Simulation summary

crystal & symmetry & method & unit cell volume (Z = 2) [Å³] \\
\hline
Hf2NbN3 & I4/mmm & PBEsol & 133.4 \\